First-principles data

Q: What does SevenNet-l3i5 (machine-learned potential) give for Cu1 Ga3 Y2 Zn4 (P-4m2, no. 115)?
A: The cell volume (10 atoms) is 180.8 Å³.

Task: estimate the revTPSS result for MnNi5 (Cmmm).
Answer: cell volume 128.0 Å³ and number of atoms in the cell 12

Task: estimate the SevenNet-0 (machine-learned potential) result for Cu1 Lu1 O1 S1 (Cmme, no. 67).
Answer: cell volume (Z = 4) 249.7 Å³

Task: estimate the HSE06 result for Be1 Mg2 S1 Se2 (Imm2, no. 44).
Answer: cell volume (Z = 2) 260.8 Å³ and volume per atom 21.73 Å³

Q: What does r2SCAN give for Ir1 Nb1 Sb1 (F-43m, no. 216)?
A: The cell volume (12 atoms) is 241.4 Å³ and the volume per atom is 20.12 Å³.

Task: estimate the PET-OMAD-S (machine-learned potential) result for Al7 As2 N2 P3 (R3m, no. 160).
Answer: cell volume (hexagonal axes) 755.4 Å³, number of formula units Z 3 and volume per atom 17.98 Å³

Q: What does PBE give for Laves phase CsBi2 (Fd-3m)?
A: The cell volume (Z = 8) is 955.3 Å³.

Q: What does rigid-ion Morse (force field) give for ZrO2 (Pnma)?
A: The cell volume (Z = 4) is 264.6 Å³ and the volume per atom is 22.05 Å³.

Q: What does r2SCAN+rVV10 give for Mg2 Si1 (Fm-3m, no. 225)?
A: The cell volume (Z = 4) is 252.2 Å³.

Task: estimate the HSE06 result for Ag1 Ga1 Li2 S5 Si1 (P2<sub>1</sub>, no. 4).
Answer: cell volume (20 atoms) 406.2 Å³

Task: estimate the r2SCAN+rVV10 result for Al3 Ni4 W1 (I4/mmm, no. 139).
Answer: cell volume 195.7 Å³ and number of formula units Z 2

Task: estimate the LDA result for ScPt2Sn (Fm-3m).
Answer: cell volume (16 atoms) 271.2 Å³

Task: estimate the vdW-DF3-opt2 result for ordered Ge<sub>0.75</sub>Si<sub>0.25</sub> (Pmma, no. 51).
Answer: cell volume (8 atoms) 178.2 Å³ and volume per atom 22.27 Å³

Task: estimate the PET-OMAD-S (machine-learned potential) result for Cd3 Hg1 Se5 Zn1 (Cc, no. 9).
Answer: cell volume 1079 Å³ and number of formula units Z 4

Q: What does r2SCAN give for Ba3 S8 V2 (C2/c, no. 15)?
A: The cell volume (Z = 4) is 1374 Å³.

Q: What does PBE give for Os4 Ta3 Ti2 W1 (Cmmm, no. 65)?
A: The cell volume is 316.4 Å³ and the number of formula units Z is 2.

Q: What does GAM give for Ir5Pt (P4/mmm)?
A: The cell volume (6 atoms) is 87.41 Å³.

Q: What does PBEsol give for Al4 Cr3 Mn4 Mo4 W1 (P-43m, no. 215)?
A: The cell volume (Z = 1) is 210.1 Å³ and the volume per atom is 13.13 Å³.

Q: What does HSE06 give for InGaS2Se (Cm)?
A: The cell volume (10 atoms) is 256.0 Å³.

Task: estimate the SevenNet-0 (machine-learned potential) result for body-centered cubic Ni.
Answer: cell volume 21.72 Å³ and number of atoms in the cell 2

Task: estimate the r2SCAN+rVV10 result for Bi4 Cu1 Pt4 (P-6m2, no. 187).
Answer: cell volume 191.0 Å³ and number of formula units Z 1

Task: estimate the r2SCAN result for Pu1 S6 Y3 (P2<sub>1</sub>/m, no. 11).
Answer: cell volume 471.6 Å³ and number of atoms in the cell 20

Task: estimate the revPBE result for rutile NbO<sub>2</sub>.
Answer: cell volume 72.84 Å³ and number of atoms in the cell 6

Task: estimate the revTPSS result for NiAs-type CoS (P6<sub>3</sub>/mmc, no. 194).
Answer: cell volume (Z = 2) 48.53 Å³

Q: What does r2SCANh give for CaTa2O6 (Pmn21)?
A: The cell volume (18 atoms) is 230.9 Å³.

Q: What does r2SCAN give for chalcopyrite CuGaTe<sub>2</sub>?
A: The cell volume is 437.2 Å³, the number of formula units Z is 4 and the volume per atom is 27.33 Å³.

Task: estimate the r2SCAN result for Mn6 Nd1 Sn6 (Immm, no. 71).
Answer: cell volume (78 atoms) 1554 Å³

Q: What does r2SCAN give for ordered In<sub>0.5</sub>Ga<sub>0.5</sub>Bi (C2/m, no. 12)?
A: The cell volume (16 atoms) is 455.1 Å³ and the volume per atom is 28.44 Å³.

Q: What does r2SCAN give for Al3 Ir1 Ni2 Ti3 (P-62m, no. 189)?
A: The cell volume is 129.0 Å³, the number of atoms in the cell is 9 and the volume per atom is 14.33 Å³.

Q: What does PBE+D3(BJ) give for Ga1 In1 S1 Se1 (R3m, no. 160)?
A: The cell volume (hexagonal axes) is 300.9 Å³, the number of formula units Z is 3 and the volume per atom is 25.07 Å³.

Q: What does PBEsol give for HfNb2C3 (P-3m1)?
A: The cell volume is 68.33 Å³ and the number of formula units Z is 1.

Task: estimate the PBEsol result for Hf2 O6 Rb1 Sc1 (P4/mmm, no. 123).
Answer: cell volume (Z = 1) 146.9 Å³ and volume per atom 14.69 Å³